[HSE06 hybrid DFT] SrCa2Ti2O7 in Cmc21: computed direct band gap = 3.76 eV, ρ = 4.28 g cm⁻³, signed distance to the hull of all other phases (positive above) = 26 meV/atom
[HSE06 hybrid DFT] SrAgP in P63/mmc: computed direct band gap = 0.90 eV, bandgap calculated with spin–orbit coupling (SOC) = 0.89 eV
[HSE06+D3] Na₂SiO₃ in Cmc2₁: computed direct band gap = 6.25 eV
[HSE06 hybrid DFT] C₁₄H₁₈ in P2₁/c: computed direct band gap = 5.56 eV, bandgap calculated with spin–orbit coupling (SOC) = 5.38 eV
[r2SCAN+U] Mn₂HfGe₄O₁₂ in P4/nbm: computed direct band gap = 2.31 eV, bandgap calculated with spin–orbit coupling (SOC) = 2.31 eV
[HSE06 hybrid DFT] Te in R-3m: computed direct band gap = 0.46 eV, bandgap calculated with spin–orbit coupling (SOC) = 0.07 eV, computed minimum direct band gap with spin-orbit coupling = 0.07 eV; vs measured: Te (P3121): band gap 0.33 eV (298 K); Te (hexagonal, P3121): band gap 0.32 eV (electrical conductivity)
[HSE06 hybrid DFT] Cs₂GeS₄ in C2/m: computed direct band gap = 3.46 eV, bandgap calculated with spin–orbit coupling (SOC) = 3.41 eV
[HSE06 hybrid DFT] TiV₃(PO₄)₆ in R3: computed direct band gap = 2.07 eV
[HSE06 hybrid DFT] Mg₂Al₂Te₂Se₃ in P-3m1: computed direct band gap = 2.97 eV
[HSE06 hybrid DFT] CsCeAgS3 in Cmcm: computed direct band gap = 2.03 eV, bandgap calculated with spin–orbit coupling (SOC) = 1.72 eV, computed minimum direct band gap with spin-orbit coupling = 1.89 eV
[HSE06 hybrid DFT] VCrAl in C2/m: computed direct band gap = 0.78 eV
[r2SCAN meta-GGA] Ag₂PdAlF₆ in P-1: computed direct band gap = 1.54 eV